DFT results

At the r2SCAN+rVV10 level, a pair of Cs_Sb and Sb_Cs antisite defects in monoclinic Cs6 Ga1 Sb3 (space group #11) (charge: 0) (remark: ends as another defect, in which an exchanged atom lies far from the site that it was given) shows a ΔE for site exchange of a nearby atom pair of 1.76 eV.

According to r2SCAN+rVV10, the (101) surface of KSn2Br5 (space group I4/mcm) (ending in half a plane of Br over Br and Sn, from the bulk band edges) has a conduction band minimum below the vacuum level of 3.87 eV.

According to r²SCAN, the (10-10) surface plane of C14 WBe2 (space group #194) (terminated by 2 Be, with W2Be beneath) has a work function Φ of 4.67 eV.

According to r²SCAN, trigonal Al3 As2 Sb1 (space group #156) (+2% biaxial strain in the (0001) plane) has a lattice parameter a of 4.214 Å, a lattice constant c of 10.05 Å, a calculated density of 3.787 g/cm^3, a mean nearest-neighbour (NN) spacing of 2.504 Å, a shortest Sb nearest-neighbour distance of 2.623 Å and a longest Sb–X distance (X = first-shell neighbor) of 2.666 Å.